Q: What does DFT (r2SCAN) give for the (11-20) surface of LiSiB (P63mc)?
A: The surface energy is 1.46 J/m2.

Task: estimate the r2SCAN+U result for the (001) surface of Sr2MnWO6 (P21/c) (ending in half a plane of Sr over O).
Answer: surface energy 1.27 J/m2

Q: What does DFT (r2SCAN) give for In$_8$Sn(110) surface (I4/mmm, #139)?
A: The surface energy is 0.41 J/m2.

Task: estimate the DFT (r2SCAN) result for 2H-CuInO$_2$(21$\bar{3}$0) surface.
Answer: surface energy 1.01 J/m2

Task: estimate the DFT (r2SCAN) result for the (332) surface of Nb8Mn (I4/mmm).
Answer: surface energy 2.49 J/m2

Task: estimate the DFT (r2SCAN) result for ordered Cd$_{0.8}$Hg$_{0.2}$Se$_{0.2}$Te$_{0.8}$(100) surface (Imm2, #44) (d$_{slab}$ = 6.8 Å).
Answer: surface energy 0.27 J/m2

Task: estimate the DFT (r2SCAN) result for CrN(101) surface (Immm, #71) (N termination above Cr).
Answer: surface energy 3.38 J/m2

Q: What does SevenNet-l3i5 (machine-learned potential) give for the (100) surface of MoPd7 (I4/mmm) (9.7 Å film)?
A: The surface energy is 1.33 J/m2.

Task: estimate the r2SCAN+rVV10 result for CH$_3$NH$_3$AsO$_2$·H$_2$O(101) surface (P2$_1$, #4) (2 H termination above O).
Answer: surface energy 0.26 J/m2

Q: What does DFT (r2SCAN) give for LaZn$_3$Si(103) surface (I4mm, #107)?
A: The surface energy is 1.18 J/m2.

Q: What does DFT (r2SCAN) give for Na$_3$Ca$_3$AlP$_4$(10$\bar{1}$0) surface (P6$_3$mc, #186) (Ca termination above 2 Na)?
A: The surface energy is 0.55 J/m2.

Q: What does r2SCAN+rVV10 give for the (110) surface of ZnSiSb2 (I-42d)?
A: The surface energy is 0.75 J/m2.

Task: estimate the SOGGA result for L12 Pt$_3$Ag(311) surface (d$_{slab}$ = 4.8 Å) (remark: doubtful: it includes the strain energy of another functional's geometry).
Answer: surface energy 2.08 J/m2

Q: What does MACE-MPA-0 (machine-learned potential) give for Zr$_5$C$_2$N$_3$(110) surface (I4/mmm, #139) (d$_{slab}$ = 4.6 Å)?
A: The surface energy is 1.69 J/m2.

Task: estimate the r2SCAN+rVV10 result for the (10-1) surface of TlSeS (C2).
Answer: surface energy 0.29 J/m2

Task: estimate the DFT (r2SCAN) result for Sr$_3$In$_2$(AsO$_4$)$_4$(10$\bar{1}$) surface (P2$_1$/c, #14) (remark: perhaps lowered by a distortion).
Answer: surface energy 0.96 J/m2

Q: What does DFT (r2SCAN) give for Re$_3$B(11$\bar{2}$3) surface (R$\bar{3}$c, #167)?
A: The surface energy is 2.57 J/m2.

Q: What does r2SCAN+U give for GeV$_2$O$_4$(111) surface (Fd$\bar{3}$m, #227)?
A: The surface energy is 0.83 J/m2.

Q: What does r2SCAN+rVV10 give for the (102) surface of Mg2SnSiAs4 (I-4)?
A: The surface energy is 0.83 J/m2.

Q: What does DFT (r2SCAN) give for B1 CdSe(111) surface (a half layer of Se termination above Cd)?
A: The surface energy is 0.51 J/m2.

Q: What does r2SCAN+rVV10 give for Sc$_3$SbTe$_2$(103) surface (Immm, #71)?
A: The surface energy is 0.59 J/m2.

Q: What does DFT (r2SCAN) give for the (110) surface plane of cubic TmNi4In (F-43m) (outermost layer half a plane of Ni, subsurface TmNi2In)?
A: The surface energy is 1.84 J/m2.

Task: estimate the DFT (r2SCAN) result for Ni$_5$Sn(100) surface (Cmmm, #65) (d$_{slab}$ = 5.5 Å) (remark: doubtful: it includes the strain energy of another functional's geometry).
Answer: surface energy 1.98 J/m2

Task: estimate the r2SCAN+rVV10 result for PbSe$_2$(100) surface (Pa$\bar{3}$, #205) (Se termination above Pb).
Answer: surface energy 0.28 J/m2